compound	theory	remark	mass density of the insulator [g/cm^3]	optical permittivity of the dielectric
a-Ga0.6Sr0.4O1.3/GaN gate stack	r²SCAN	a learned potential made the glass	4.605	3.148